First-principles data

r²SCAN predicts that Ba₄ONF₂ (P2/m) has a Ba 5d projected DOS at the Fermi level (states/eV per Ba atom) of 0.46, an O 2p projected DOS at the Fermi level (states/eV per O atom) of 0.012, a N 2p projected DOS at the Fermi level (states/eV per N atom) of 0.021 and a F 2p projected DOS at the Fermi level (states/eV per F atom) of 0.012.

r²SCAN+D4 predicts that tellurium dioxide (Fm3̄m) has a D_calc of 7.04 g/cm3. Measurements on TeO2 (paratellurite, P41212) find a density of 6 g/cm³ (293 K).

r²SCAN+U predicts that Ba₄NpPu₃O₁₂ (R3̄) has a magnetic moment per atom of 0.45 μ_B/atom.

r²SCAN+D3(BJ) gives Sn3SeS5 (P3m1) a hole effective mass (harmonic mean over directions) of 0.569 m₀.

r²SCAN predicts that Ti₆Ni₅Ga (P1̄) has a magnetic moment per atom of 0.22 μ_B/atom.

r²SCAN+rVV10 with HSE06 band edges gives Nb_{Hf} in CdI2-type hafnium disulfide (under the most favorable growth conditions for the defect) a ΔE_f(q = -1) with the Fermi energy at the VBM of 2.22 eV.

PBEsol+DMFT predicts that KV2S2O (P4/mmm) (+1.6% biaxial strain in the (001) plane, other dimensions held) has a max. long-lived d moment (PM state) of 2.082 μ_B and a largest instantaneous d-electron local moment of 2.461 μ_B.

r²SCAN gives Ag₃PdF₆ (P2₁/c) a highest lattice vibrational frequency of 518 1/cm, a highest zone-centre LO frequency of 518 1/cm, a phonon band centre of 188 1/cm, a Debye temperature from the first moment of the phonon density of states of 361 K, a width of the widest forbidden frequency range between phonon bands of 59 1/cm and a vibrational zero-point energy of 35.0 meV/atom.

r²SCAN+U gives Sr3Ni2PuO9 (P-3m1) a calculated electronic band gap E_g with SOC included of 0.00 eV.

Boltzmann equation in r²SCAN+rVV10 predicts that Y₂SiTe (R3̄m) has a ratio of coherence conductivity κ_c to total lattice thermal conductivity κ_L at 300 K (BTE with the r2SCAN functional) of 0.37 % and a mean phonon Γ/ω at 300 K (r2SCAN BTE) of 0.46 %.

r²SCAN+D3(BJ) predicts that Ge substituting for Cu in delafossite YCuO2 (R-3m) (1 in 7) (remark: doubtful: the result may have an error that comes from the set-up or the analysis) has a maximum site-projected spin moment of 0.117 μ_B.

r²SCAN predicts that Ca₄Si₃O₉(OH)₂ (Ama2) has a conduction-band density-of-states effective mass of 0.51 m₀, an electron effective density of states (Nc) at 300 K of 9.2e+18 cm^-3, an energy of the next conduction band above the lowest one of 0.28 eV, a m_h of 45 m₀, a m_h* (DOS) of 18 m₀ and a N_V (300 K) of 2e+21 cm^-3.

r²SCAN+rVV10 predicts that Fr₃Ag₂Br₇ (I4/mmm) has a g(E_F) of 0.19 per eV per atom.

r²SCAN predicts that SrCa₃Co (P2₁/m) has an electric field gradient (EFG) V_zz at strontium nuclei of 1.68 ×10²¹ V/m², an electric field gradient asymmetry η at the strontium nucleus of 0.52, a magnitude of the Sr quadrupole coupling constant of 12.4 MHz, a frequency of the uppermost Sr NQR line of 2.02 MHz, an electric field gradient (EFG) V_zz at cobalt nuclei of -2.64 ×10²¹ V/m² and an electric field gradient asymmetry η at the cobalt nucleus of 0.70.

r²SCAN predicts that Ag₂ZnGeTe₄ (I4̄) has a volume per atom of 30.5 Å³/atom.

PET-OMat-S (machine-learned potential) gives VNb2CN2 (Amm2) a Voigt–Reuss–Hill shear modulus of 202.8 GPa, a VRH Young's modulus of 497.9 GPa, a Poisson's ratio ν_H in the Hill approximation of 0.227, a v_L (polycrystal) of 8.874 km/s, a polycrystalline shear wave velocity of 5.272 km/s and a Θ_D (elastic) of 793.8 K.

r²SCAN predicts that MgTaIr₂ (I4/mmm) has a calculated electronic band gap of 0.00 eV.

AMSET without the carriers' screening of phonons (r²SCAN's bands fitted to HSE06's, with spin-orbit coupling) predicts that In2S3 (I41/amd) (temperature: 900, bands: hse06, carriers: holes, doping: 19) has a Seebeck coefficient calculated with AMSET at 900 K and a hole concentration of 10¹⁹ cm⁻³ of 508 uV/K, a maximum p-type power factor at 900 K from AMSET of 1.6 μW/(cm K²), a maximum p-type power factor along the best axis at 900 K from AMSET of 2.2 μW/(cm K²), an AMSET p-type PF_best/PF_worst at 900 K and the optimal doping for the best axis of 3.9 and a ZT_max (p-type, T = 900 K, κ_ph assumed) of 0.14.

r²SCAN+rVV10 predicts that AmScSb (P4/nmm) has an electric field gradient (EFG) V_zz at scandium nuclei of 0.46 ×10²¹ V/m², an electric field gradient asymmetry η at the scandium nucleus of 0.00, a magnitude of the Sc quadrupole coupling constant of 2.46 MHz, a frequency of the uppermost Sc NQR line of 0.527 MHz, an electric field gradient (EFG) V_zz at antimony nuclei of 2.20 ×10²¹ V/m² and an electric field gradient asymmetry η at the antimony nucleus of 0.00.

vdW-DF3-opt2 predicts that trinickel tetrasulfide (Fd3̄m) has a lattice parameter a of 9.399 Å. In experiments on Ni3S4 (Fd-3m), a = 9.48 Å.

r²SCAN gives Pt3Ge4 (C2/m) (remark: metallic, and in good metals electrons carry most of the heat) a bulk/shear modulus ratio of 3.16, a compressional wave velocity of 3.94 km/s, a speed of sound (transverse waves) of 1.86 km/s, an average sound speed v_avg of 2.09 km/s, a Debye temp. of 239 K and a minimum lattice thermal conductivity κ_min of 0.63 W/m·K.

r²SCAN gives YbRu2Ge2 (I4/mmm) a DOS at E_F with SOC of 1.60 per eV per atom.

HSE06 gives C₁₆H₂₂O₂ (P1̄) a calculated E_g^dir of 5.16 eV and a calculated electronic band gap E_g with SOC included of 5.16 eV.

rSCAN predicts that Sc₆RuTe₂ (P6̄2m) (ε_[11̄00] = -0.75%, uniaxial) has a calculated electronic band gap of 0.00 eV.